an independent-particle absorption spectrum (r²SCAN, shifted to HSE06's gap) predicts that Hg₃SnF₆ (R3̄) has a birefringence at a wavelength of 589 nm of 0.992, an optical constant n at 589 nm of 2.20 and a calculated optical absorption edge minus bandgap of 0.37 eV.

an independent-particle absorption spectrum (r²SCAN+rVV10, shifted to HSE06's gap) predicts that CsSnBr₃ (Cmcm) has a birefringence at a wavelength of 589 nm of 0.510, an optical constant n at 589 nm of 2.36 and a calculated optical absorption edge minus bandgap of 0.10 eV.

an independent-particle absorption spectrum (r²SCAN, shifted to HSE06's gap) gives Ba₄BeO₃Te₂ (P6₃/mmc) a birefringence at a wavelength of 589 nm of 0.005, an optical constant n at 589 nm of 2.23 and a calculated optical absorption edge minus bandgap of 0.16 eV.

an independent-particle absorption spectrum (r²SCAN, shifted to HSE06's gap) predicts that Ti3O3N2 (Cmcm) has a birefringence at a wavelength of 589 nm of 0.409, an optical constant n at 589 nm of 2.81 and a calculated optical absorption edge minus bandgap of 0.14 eV.

an independent-particle absorption spectrum (r²SCAN+rVV10, shifted to HSE06's gap) gives Ba₃B₂S₆ (R3̄c) a birefringence at a wavelength of 589 nm of 0.331, an optical constant n at 589 nm of 2.19 and a calculated optical absorption edge minus bandgap of 0.18 eV.

PBEsol predicts that In₂Se₂S (Cc) (gap: own, wavelength: 589, thickness: 500) has a birefringence at a wavelength of 589 nm of 0.071.

an independent-particle absorption spectrum (r²SCAN+rVV10, shifted to HSE06's gap) gives Cs₂As₃ (Fmmm) a birefringence at a wavelength of 589 nm of 0.956 and a calculated optical absorption edge minus bandgap of 0.41 eV.

an independent-particle absorption spectrum (r²SCAN, shifted to HSE06's gap) predicts that Cs₃P₁₁ (R32) has a birefringence at a wavelength of 589 nm of 0.204, an optical constant n at 589 nm of 2.46 and a calculated optical absorption edge minus bandgap of 0.03 eV.